Simulation summary

r2SCAN+rVV10 gives Cs2Li2P2S6 (C2/m, #12) a conduction-band effective mass along b of 0.40 m₀, a c-axis electron effective mass of 0.82 m₀ and an electron effective mass m* parallel to the reciprocal axis a* of 3.9 m₀.
r2SCAN+rVV10 with HSE06 band edges gives RbF(100) on top of Ge(100) a ΔEv (film relative to the substrate) of -5.82 eV and a ΔEc (film relative to the substrate) of 1.25 eV.